Calculated properties

Ba2Ag4Zn3Ga in P-4m2, No. 115 | r2SCAN | σ_abs/V for a small spherical nanoparticle in water at λ = 400–700 nm 23 μm²/μm³ | σ_abs/V for a small spherical nanoparticle in water at λ = 700–1350 nm 4.0 μm²/μm³
SrPd3Ge2 in Imma, No. 74 | r2SCAN | σ_abs/V for a small spherical nanoparticle in water at λ = 400–700 nm 20 μm²/μm³ | σ_abs/V for a small spherical nanoparticle in water at λ = 700–1350 nm 8.6 μm²/μm³
YCuAu in Cmcm, No. 63 | r2SCAN | σ_abs/V for a small spherical nanoparticle in water at λ = 400–700 nm 19 μm²/μm³ | σ_abs/V for a small spherical nanoparticle in water at λ = 700–1350 nm 7.8 μm²/μm³
GaNb2Te4 in C2/m, No. 12 | r²SCAN+rVV10 | σ_abs/V for a small spherical nanoparticle in water at λ = 400–700 nm 9.1 μm²/μm³ | σ_abs/V for a small spherical nanoparticle in water at λ = 700–1350 nm 5.7 μm²/μm³
Sc3Ir2Pt in P4/mmm | r2SCAN | σ_abs/V for a small spherical nanoparticle in water at λ = 400–700 nm 25 μm²/μm³ | σ_abs/V for a small spherical nanoparticle in water at λ = 700–1350 nm 4.0 μm²/μm³
La8CuGa2 in C2/m | r2SCAN | σ_abs/V for a small spherical nanoparticle in water at λ = 400–700 nm 15 μm²/μm³ | σ_abs/V for a small spherical nanoparticle in water at λ = 700–1350 nm 3.8 μm²/μm³
Cu2ScTe3 in C2/m, No. 12 | r²SCAN+rVV10 | σ_abs/V for a small spherical nanoparticle in water at λ = 400–700 nm 13 μm²/μm³ | σ_abs/V for a small spherical nanoparticle in water at λ = 700–1350 nm 10 μm²/μm³
Pd5AuIn6 in Cmmm, No. 65 | r2SCAN | σ_abs/V for a small spherical nanoparticle in water at λ = 400–700 nm 24 μm²/μm³ | σ_abs/V for a small spherical nanoparticle in water at λ = 700–1350 nm 5.1 μm²/μm³
YAuGa in P-6m2 | r2SCAN | σ_abs/V for a small spherical nanoparticle in water at λ = 400–700 nm 20 μm²/μm³ | σ_abs/V for a small spherical nanoparticle in water at λ = 700–1350 nm 6.2 μm²/μm³
UB2C in R-3m, No. 166 | r2SCAN | σ_abs/V for a small spherical nanoparticle in water at λ = 400–700 nm 15 μm²/μm³ | σ_abs/V for a small spherical nanoparticle in water at λ = 700–1350 nm 5.4 μm²/μm³
SrPdCuAs2 in P4/nmm, No. 129 | r2SCAN | σ_abs/V for a small spherical nanoparticle in water at λ = 400–700 nm 28 μm²/μm³ | σ_abs/V for a small spherical nanoparticle in water at λ = 700–1350 nm 6.7 μm²/μm³
La2Pd4ZnSi3 in P-4m2, No. 115 | r2SCAN | σ_abs/V for a small spherical nanoparticle in water at λ = 400–700 nm 24 μm²/μm³ | σ_abs/V for a small spherical nanoparticle in water at λ = 700–1350 nm 7.2 μm²/μm³